Computed values

We ran hybrid DFT (HSE06) on the N<sub>i</sub> defect in amorphous SiN<sub>1.333</sub> (averaged over sites) (remark: this method missed its lab check in oxides; a learned potential made the glass; only 3 of 6 sites gave a value) and found that its vertical CTL (0 → +1) vs. VBM is -0.06 eV and its 0 → +1 charge transition level below the conduction band bottom, atoms fixed in the relaxed structure of charge state 0 is 4.25 eV.
When the Bi<sub>Hf</sub> defect in amorphous HfSiO<sub>4</sub> (averaged over sites) is calculated with hybrid DFT (HSE06) (remark: this method missed its lab check; a learned potential made the glass), the vertical CTL (-2 → -1) vs. VBM is 3.41 eV and the -2 → -1 charge transition level below the conduction band bottom, atoms fixed in the relaxed structure of charge state -2 is 2.53 eV.